Co2 Ni3 (C2/m) by r²SCAN → magnetisation 1.26 T, spin polarisation at Fermi level -72 % [experiment: Ni0.6Co0.4 (alloy, fcc, Fm-3m): saturation magnetisation 1.16 T]
Ag4 Al3 Ca2 Mg1 (P-4m2) by TASK → density of states within about 0.2 eV of the Fermi level 0.400 states/eV per atom
O9 Sr3 V2 Zr1 (C2) by r2SCAN+U → largest spin moment within a sphere 0.75 μB, best other order less best altermagnet -27 meV per magnetic atom
Ba1 Cu2 Eu1 F2 Se2 (P4mm) by r²SCAN → largest spin moment on one atom 6.565 μB, median energy of the optical transitions 5.034 eV